{"formula": "Mg2InPN4", "sg": "Pmn21", "case": "Fe on Mg's site", "xc": "r2SCAN with HSE06 band edges", "(0/+) charge transition level above the VBM [eV]": 2.06, "(0/+) charge transition level below the CBM [eV]": 1.16}
{"formula": "c-zirconium(IV) nitride", "case": "phosphorus substitutional on nitrogen", "xc": "DD-RSH-CAM", "(0/2+) charge transition level above the VBM [eV]": 0.55, "(0/2+) charge transition level below the CBM [eV]": 0.89}
{"formula": "rhombohedral boron carbide", "sg": "R3̄m, No. 166", "case": "boron vacancy, 18h site at (0.17, 0.83, 0.14)", "xc": "HSE06", "(0/+) charge transition level above the VBM [eV]": 0.52, "(0/+) charge transition level below the CBM [eV]": 2.01, "(−/0) charge transition level above the VBM [eV]": 1.28, "(−/0) charge transition level below the CBM [eV]": 1.25}
{"formula": "aluminum nitride (AlN)", "case": "scandium substitutional on aluminum next to a beryllium substitutional on aluminum", "xc": "PBE0", "(0/+) charge transition level above the VBM [eV]": 0.42, "(−/0) charge transition level above the VBM [eV]": 1.37}
{"formula": "CdGa4P4S", "sg": "R3m", "case": "F on S's site", "xc": "HSE06", "remark": "further charges may be stable", "(−/+) charge transition level above the VBM [eV]": 1.32, "(−/+) charge transition level below the CBM [eV]": 1.04}
{"formula": "Hf2N2S", "sg": "P-3m1", "case": "Hf vacancy", "xc": "HSE06", "(4−/3−) charge transition level above the VBM [eV]": 0.82, "(4−/3−) charge transition level below the CBM [eV]": 0.95}
{"formula": "Ba₃Sc(CO₃)F₇", "sg": "Cmcm, No. 63", "case": "fluorine antisite on the oxygen site, Wyckoff position 8g (0.1, 0.59, 0.25)", "xc": "HSE06", "remark": "further charges may be stable", "(−/+) charge transition level above the VBM [eV]": 4.01, "(−/+) charge transition level below the CBM [eV]": 3.13}
{"formula": "InSiO₃", "sg": "P3̄1m, No. 162", "case": "silicon vacancy", "xc": "HSE06", "remark": "further charges may be stable", "(0/+) charge transition level above the VBM [eV]": 0.39, "(0/+) charge transition level below the CBM [eV]": 3.96, "(−/0) charge transition level above the VBM [eV]": 0.91, "(−/0) charge transition level below the CBM [eV]": 3.44, "(2−/−) charge transition level above the VBM [eV]": 1.87, "(2−/−) charge transition level below the CBM [eV]": 2.48}
{"formula": "Ba₄Ga₂O₇", "sg": "P2₁/c, No. 14", "case": "gallium vacancy, site multiplicity 4, Wyckoff letter e, coordinates 0.07 0.07 0.2", "xc": "HSE06", "(2+/3+) charge transition level above the VBM [eV]": 0.48, "(2+/3+) charge transition level below the CBM [eV]": 4.56, "(+/2+) charge transition level below the CBM [eV]": 4.01, "(−/+) charge transition level above the VBM [eV]": 1.49, "(−/+) charge transition level below the CBM [eV]": 3.56}
{"formula": "15R-silicon carbide", "case": "phosphorus substitutional on carbon, 3a position with (x, y, z) = (0, 0, 0.32)", "xc": "r2SCAN with HSE06 band edges", "(0/+) charge transition level above the VBM [eV]": 2.81, "(0/+) charge transition level below the CBM [eV]": 0.05, "measured": "SiC (6H, P63mc): defect level below the conduction band = 85 meV, or 0.085 eV (for P, donor, one of two levels), defect level below the conduction band = 81.8 meV (for P, donor, one of three levels)"}
{"formula": "Li₄Ca₂MgSi₂N₆", "sg": "C2/m, No. 12", "case": "hydrogen interstitial defect", "xc": "r2SCAN with HSE06 band edges", "(−/+) charge transition level above the VBM [eV]": 2.96, "(−/+) charge transition level below the CBM [eV]": 1.63}
{"formula": "Na₆MgS₄", "sg": "P6₃mc, No. 186", "case": "phosphorus substitutional on sulfur, Wyckoff position 2b at (1/3, 2/3, 0.06)", "xc": "r2SCAN with HSE06 band edges", "(2+/3+) charge transition level above the VBM [eV]": 0.70, "(2+/3+) charge transition level below the CBM [eV]": 2.85, "(+/2+) charge transition level above the VBM [eV]": 0.73, "(+/2+) charge transition level below the CBM [eV]": 2.83, "(0/+) charge transition level above the VBM [eV]": 1.03, "(0/+) charge transition level below the CBM [eV]": 2.53}